First-principles data

r2SCAN+rVV10 run on MoP2S2 in No. 156 finished: total magnetic moment = 0.00 μB per formula unit
r2SCAN meta-GGA run on Rb6Ti7Te14 in No. 146 (remark: the magnetic order is undecided) finished: total magnetic moment = 6.00 μB per formula unit
r2SCAN meta-GGA run on Cs3Mn2AuO4 in No. 53 finished: total magnetic moment = 0.00 μB per formula unit
r2SCAN meta-GGA run on Ge3B7As3N7 in No. 147 finished: total magnetic moment = 0.00 μB per formula unit